DFT results

At the r2SCAN+SOC level, FrYSe₂ (No. 166) shows a unit-cell volume (hexagonal axes) of 400.9 Å³ and a number of formula units Z of 3.